We ran DFT-HSE06 on Ta₂Co₉Ni intermetallic (space group P4/mmm) and found that its calculated energy band gap is 0.0 eV.

When a vacancy on the Se sublattice (VSe) in InSiSe₃ (space group P3̄1m) (defect formation energy minimized over growth conditions) is calculated with r2SCAN+rVV10 with HSE06 band edges, the midgap formation energy is 1.51 eV.

When a GaAs (110)/rhombohedral BaTiO₃ (112̄0) stack is calculated with r2SCAN+rVV10, the work of separation is 1.15 J/m^2, the shortest distance across the interface is 1.97 Å and the interface dipole potential is 1.70 eV.

When a Ca₂N contact to ML phosphorene is calculated with r2SCAN+rVV10 (remark: the sheet didn't stay whole), the unrelaxed separation energy per unit area is 1.921 J/m^2, the height of the monolayer above the substrate surface is 2.639 Å, the contact work function is 3.591 eV and the change in vacuum level upon adsorption of the 2D material is 0.683 eV.

We ran r2SCAN+rVV10 on RaHI (space group P4/nmm) and found that its main component V_zz of the EFG tensor at Ra is 9.61 ×10²¹ V/m², its η_Q(Ra) is 0.00, its main component V_zz of the EFG tensor at H is -0.053 ×10²¹ V/m², its η_Q(H) is 0.00, its magnitude of the H quadrupole coupling constant is 0.0036 MHz and its highest NQR transition frequency for H is 0.0027 MHz.

We ran r2SCAN+rVV10 on (H₃O)₂ZrF₆ (space group C2/c) and found that its stiffness coefficient c46 is 7.3 GPa.

We ran DFT-HSE06 on calcium tin nitride (Ca₂SnN₂) (space group C2/m) (with the lattice vectors of Ca₂FeN₂) (remark: doubtful: the average over energy may be far from the value at the Fermi level itself, and can even change the other way) and found that its N(E) within ~0.2 eV of E_F is 0.033 states/eV per atom.

We ran rev-vdW-DF2 on orthorhombic CaGeO₃ perovskite and found that its elastic constant C33 is 305 GPa, its elastic constant C44 is 116 GPa and its elastic constant C66 is 135 GPa.

When MnFeZn₄ intermetallic (space group P4/mmm) is calculated with DFT-HSE06 (remark: doubtful), the wavenumber of the lowest-lying optical phonon at the Brillouin zone centre (negative if imaginary) is 78.85 cm-1.

When Y2NBr2Cl (space group C2/m) is calculated with r2SCAN+rVV10 shifted to the HSE06 gap, the n(589 nm) at 18° from the a axis is 2.09, the b-axis refractive index at 589 nm is 2.13 and the refractive index at 589 nm at 47° to the c axis is 2.15.

When CaNi3ZnAl (space group P2/m) (-1.5% uniaxial strain along [100], other dimensions held) is calculated with DFT-r2SCAN, the N(E) within ~0.2 eV of E_F is 0.530 states/eV per atom, the E_strain is 1.975 meV atom⁻¹ and the uniaxial stress σ (positive in tension) is -2.926 GPa.

We ran DFT-r2SCAN on cobalt rhodium arsenide (CoRhAs₆) (space group C2/m) and found that its main component V_zz of the EFG tensor at Co is -2.31 ×10²¹ V/m², its η_Q(Co) is 0.42, its magnitude of the Co quadrupole coupling constant is 23.5 MHz, its highest NQR transition frequency for Co is 4.94 MHz, its main component V_zz of the EFG tensor at Rh is -2.43 ×10²¹ V/m² and its η_Q(Rh) is 0.47.

We ran DFT-r2SCAN on TaCuGa intermetallic (space group I4/mmm) and found that its abs. cross section per particle volume (small sphere in water, 400–700 nm) is 12 μm²/μm³ and its abs. cross section per particle volume (small sphere in water, 700–1350 nm) is 6.7 μm²/μm³.

We ran r2SCAN+rVV10 with HSE06 band edges on Mn incorporated on the Au sublattice (MnAu) in potassium gold phosphide (K₂AuP) (space group Cmcm) and found that its number of singly occupied orbitals in the +1 charge state is 5 and its number of singly occupied orbitals in the 0 charge state is 4.

We ran DFT-r2SCAN on magnesium rhodium boride (Mg₂Rh₁₂B₇) (space group P6̄) and found that its perceptual lightness L* is 81, its CIE a* is 0.00, its b* (CIELAB color) is 7 and its CIELAB chroma is 7.

We ran r2SCAN+D3(BJ) on TiPtSSe₃ (space group P3m1) (with the lattice vectors of ZrPtSSe₃) (remark: without LO-TO splitting) and found that its highest optical phonon frequency at Γ is 303 cm-1.

We ran SOGGA on Hf₂CSb (space group R3̄m) and found that its N(E) within ~0.2 eV of E_F is 0.516 states/eV per atom and its average Fermi velocity is 5.205 10⁵ m/s.

We ran DFT-r2SCAN on HgGa₄Sb₄Te (space group R3m) (remark: no self-trapped carrier was found) and found that its self-trapped hole (STH) binding energy is 0.00 eV.

We ran r2SCAN+U and HSE06 on strontium manganese tin oxide (Sr₂Mn₂SnO₈) (space group C2/m) and found that its highest polar LO phonon frequency is 695 cm-1.

When a Mo₂GaC (0001)/monoclinic HfZrO₄ (001) [ferroelectric hafnia (100)] stack is calculated with r2SCAN+rVV10 (remark: this method failed a lab check: work of separation), the work of separation is 2.33 J/m^2.

We ran DFT-PBEsol on InGeP (space group R3m) (with the lattice vectors of NaGeP) and found that its calculated energy band gap is 0.0 eV.

When amorphous 36.1In₂O₃–36.7SnO₂–27.2ZnO (mol%) is calculated with r2SCAN+rVV10 (remark: a learned potential made the glass), the mass density is 6.620 g/cm^3, the Young's modulus of elasticity is 112.641 GPa, the average cation coordination number is 5.436, the mean bond length ⟨d⟩ is 2.106 Å and the energy of formation is -1.744 eV per atom.

When ordered Mg₁.₅Zn₀.₅Au (space group Cmmm) is calculated with DFT-r2SCAN, the a is 4.480 Å, the lattice parameter b is 13.51 Å, the unit-cell edge length c is 3.432 Å, the ρ is 8.507 g/cm^3, the mean nearest-neighbour distance is 2.798 Å and the d_min(Au–first shell) is 2.773 Å.

When a Mg₂Si (111)/trigonal La₂O₃ (0001) stack is calculated with r2SCAN+rVV10, the work of separation is 0.96 J/m^2, the shortest distance across the interface is 2.01 Å and the interface dipole potential is 0.56 eV.

We ran r2SCAN+rVV10 shifted to the HSE06 gap on BaAgBSe₃ (space group C2/m) and found that its static index of refraction (electronic only) is 2.50, its clamped-ion dielectric permittivity ε(∞) is 6.25, its RI at 589 nm is 2.75, its long-wavelength Δn is 0.273, its optical anisotropy Δn (589 nm) is 0.531 and its direct optical absorption onset E_onset at 1 μm⁻¹ is 1.85 eV.

When LaAgGa₂ intermetallic (space group Pnma) is calculated with DFT-r2SCAN, the abs. cross section per particle volume (small sphere in water, 400–700 nm) is 11 μm²/μm³ and the abs. cross section per particle volume (small sphere in water, 700–1350 nm) is 3.1 μm²/μm³.

We ran DFT-PBEsol on Pb2Sb2O7 (space group Imma) and found that its transverse acoustic velocity v_T in polycrystalline form is 2.953 km/s and its Debye temperature Θ_D from the average sound velocity is 406.8 K.

When yttrium scandium indium nitride (YScIn₂N₄) (space group P2/m) (biaxially strained by +2.4% in the (001) plane) is calculated with DFT-r2SCAN, the a is 5.783 Å, the lattice parameter b is 3.427 Å, the unit-cell edge length c is 5.751 Å, the ρ is 6.534 g/cm^3, the mean nearest-neighbour distance is 2.347 Å and the d_min(N–first shell) is 2.317 Å.

We ran DFT-r2SCAN on barium strontium scandium oxide (BaSrScO₄) (space group I4mm) and found that its volume is 16 A^3/atom.

We ran TASK on a 2D sheet of Mo₄Te₅Se₂S (remark: doubtful) and found that its E_vac − E_VBM is 4.9 eV.

When Y₃Ag₄Ga₄ intermetallic (space group Immm) is calculated with DFT-r2SCAN, the imaginary part of the dielectric constant due to interband transitions at 3 eV is 9.8 and the imaginary part of the dielectric constant due to interband transitions at 5 eV is 7.4.

We ran MS-B86bl on ZrSiS₄ (space group I4₁/amd) (under 4 GPa pressure) and found that its volume is 21 A^3/atom.